Within SevenNet-0 (machine-learned potential), AgICl6 [Fm-3m, cubic] is found to have a lowest optical phonon at the zone centre (negative if imaginary) of -26.40 cm⁻¹.